Simulation summary

Within r²SCAN, Tl4MoO5 in R3 is found to have a total magnetic moment of 0.00 μB/formula unit. Within GGA-PBE, Li2Mo5Ga in I4/mmm is found to have a magnetic moment of 0.00 μB per formula unit. Within GGA-PBEsol, Zr2GeN in P63/mmc is found to have a total magnetic moment per formula unit of 0.00 Bohr magnetons. monoclinic RaEu2F8 in C2/m, no. 12 was studied in r²SCAN, where its magnetic moment equals 0.00 μB/formula unit. Within r²SCAN, orthorhombic V6W5Ir in Immm, no. 71 is found to have a net moment of 0.00 μB/formula unit. Sr2La3CoFe4O15 in R3m was studied in r²SCAN+U, where its magnetic moment equals 0.00 μB/formula unit. Within r²SCAN, Sc4N3 in C2/m is found to have a magnetic moment of 0.00 μB/formula unit. Within HSEsol, CuAu-I ordered InGaAs2 in P-4m2, no. 115 is found to have a magnetic moment of 0.00 μB/formula unit. Within r²SCAN, monoclinic MgTiNi2Si2 in P21/m, no. 11 is found to have a magnetic moment of 0.00 μB/formula unit. RhCo3Ag3Cu in P-4m2 was studied in BEEF-vdW (remark: another spin order may be lower), where its magnetic moment equals 5.92 μB/formula unit. monoclinic Pd3Hg7 in P21/m, no. 11 was studied in r²SCAN, where its total magnetic moment per formula unit equals 0.00 μB. Within r²SCAN+rVV10, cubic Rb3Sb in Fm-3m, no. 225 is found to have a total magnetic moment of 0.00 μB per formula unit. cubic Mg6NiO8 in Fm-3m, no. 225 was studied in r²SCAN, where its magnetic moment equals 0.00 μB/formula unit. rhombohedral Li8PtO6 in R-3, no. 148 was studied in r²SCAN, where its total magnetic moment per formula unit equals 0.00 μB. Within r²SCAN, Re2Ga3Ge3 in Cmmm is found to have a net moment per formula unit of 0.00 μB. tetragonal LaGdZn2As2O2 in P4mm, no. 99 was studied in r²SCAN, where its total magnetic moment per formula unit equals 0.00 μB. hexagonal Sc3Ir3Si2B in P-62m, no. 189 was studied in r²SCAN, where its magnetic moment per formula unit equals 0.00 μB. Within r²SCAN, orthorhombic CaMg4PdCd in Cmcm, no. 63 is found to have a magnetic moment of 0.00 μB per formula unit. Within r²SCAN, Nb2Ni3Si in P21/m is found to have a total magnetic moment of 0.00 μB/formula unit. Within DFT-LDA, orthorhombic UWB4 in Cmmm, no. 65 (remark: doubtful) is found to have a total magnetic moment of 0.00 μB per formula unit. Within HSE, orthorhombic La3SbO6 in Cmc21, no. 36 is found to have a total spin moment of 0.00 μB per formula unit. MgAlPO in Pca21 was studied in r²SCAN+rVV10, where its magnetic moment equals 0.00 μB per formula unit. delafossite TmAgO2 was studied in r²SCAN (remark: 4f moments left out), where its net moment per formula unit equals 0.00 μB. rutile VO2 was studied in DFT-LDA, where its magnetic moment per formula unit equals 0.97 μB.